DFT results

LDA gives USi<sub>2</sub> [I4<sub>1</sub>/amd] a cell volume of 205.2 Å³ and a number of atoms in the cell of 12.
r²SCAN gives GaB<sub>3</sub>N<sub>3</sub>P [P3m1] a cell volume (8 atoms) of 69.76 Å³ and a volume per atom of 8.720 Å³.
PET-OMat-S (machine-learned potential) gives Zn3Hg2S4Te [Imm2] a cell volume of 488.8 Å³ and a number of atoms in the cell of 20.
r²SCAN gives Y<sub>4</sub>IrIn [F-43m] a cell volume (Z = 16) of 2564 Å³.
MS0 predicts that In4N3P [Cm] has a cell volume of 574.9 Å³ and a number of atoms in the cell of 32.
GGA-PBEsol predicts that AlInO<sub>3</sub> [P6<sub>3</sub>/mmc] has a cell volume (Z = 2) of 118.6 Å³ and a volume per atom of 11.86 Å³.
SevenNet-0 (machine-learned potential) predicts that AgCuGa<sub>2</sub>TeSe<sub>3</sub> [P1] has a cell volume (Z = 1) of 204.7 Å³.
HSE gives Mg<sub>2</sub>VN<sub>3</sub> [Cmc2<sub>1</sub>] a cell volume (Z = 4) of 286.1 Å³.
LDA gives CaNi<sub>2</sub>Ga<sub>2</sub> [I4/mmm] a cell volume (Z = 2) of 155.1 Å³ and a volume per atom of 15.51 Å³.
MACE-MPA-0 (machine-learned potential) gives In<sub>2</sub>GaAlO<sub>6</sub> [Cm] a cell volume of 250.5 Å³, a number of formula units Z of 2 and a volume per atom of 12.52 Å³.
r²SCAN gives Gd<sub>8</sub>Ta<sub>7</sub>WO<sub>32</sub> [C2] a cell volume (Z = 2) of 1212 Å³ and a volume per atom of 12.62 Å³.
HSE predicts that La<sub>2</sub>In<sub>3</sub>AgS<sub>8</sub> [Imm2] has a cell volume (Z = 2) of 725.3 Å³.
HSE gives SnSe<sub>3</sub> [P4/nmm] a cell volume (8 atoms) of 209.7 Å³.
SevenNet-0 (machine-learned potential) predicts that fluorite-type CoSi<sub>2</sub> [Fm-3m] has a cell volume (Z = 4) of 154.2 Å³ and a volume per atom of 12.85 Å³.
r²SCAN predicts that Mg<sub>4</sub>Sb<sub>2</sub>S [I4/mmm] has a cell volume (14 atoms) of 333.4 Å³ and a volume per atom of 23.82 Å³.
WC predicts that Zr<sub>2</sub>TiN<sub>3</sub> [P-3m1] has a cell volume (6 atoms) of 66.52 Å³ and a volume per atom of 11.09 Å³.
r²SCAN predicts that NdTlSe<sub>2</sub> [R-3m] (remark: not the ground state) has a cell volume (hexagonal axes, 12 atoms) of 370.7 Å³ and a volume per atom of 30.89 Å³.
GFN1-xTB (tight binding) predicts that ordered Si<sub>0.5</sub>Ge<sub>0.5</sub> [P6<sub>3</sub>mc] has a cell volume of 184.4 Å³ and a number of atoms in the cell of 8.
r2SCAN+rVV10 predicts that LiNi<sub>4</sub>Sb<sub>12</sub> [Im-3] has a cell volume (Z = 2) of 776.6 Å³.
EAM (force field) gives Ta<sub>7</sub>Mo [R-3m] a cell volume (hexagonal axes) of 423.9 Å³ and a number of atoms in the cell of 24.
GGA-PBEsol gives Rb2HfIBr5 [I4mm] a cell volume (Z = 2) of 625.8 Å³.
GGA-PBEsol gives Cu2P2S7 [C2/m] a cell volume (22 atoms) of 437.6 Å³.
PET-MAD-S 1.6+D3(BJ) (machine-learned potential) predicts that ordered Sc<sub>0.5</sub>In<sub>0.5</sub>N [P4/mmm] has a cell volume (4 atoms) of 47.38 Å³.
PET-OMat-S (machine-learned potential) predicts that TaMoN<sub>2</sub> [P-3m1] has a cell volume (Z = 1) of 41.85 Å³.